First-principles data

Compound  Space group  Method  ħω_p (Drude) [eV]
ScRhGe (scandium rhodium germanide)  Pnma, no. 62  r²SCAN, from the optical spectrum  2.64